| compound | symmetry | method | total magnetic moment [μB per formula unit] |
|---|---|---|---|
| AgMg3Sc4 | P4/mmm, No. 123 | r2SCAN meta-GGA | 0.00 |
| C14 Laves phase ScTc2 | P63/mmc | r2SCAN meta-GGA | 0.00 |
| HgMgSe2 | I-42d, No. 122 | r2SCAN meta-GGA | 0.00 |
| Sn2CaSb2 | Cmcm, No. 63 | r2SCAN+rVV10 | 0.00 |
| BiBa2As2 | Immm, No. 71 | r2SCAN+rVV10 | 0.00 |
| Mn2YLa2O7 | Cmcm, No. 63 | PBE+U | 0.00 |
| TiIrO3 | R3 | LAK | 0.02 |
| VTa2Se2S4 | Cm, No. 8 | r2SCAN+rVV10 | 0.00 |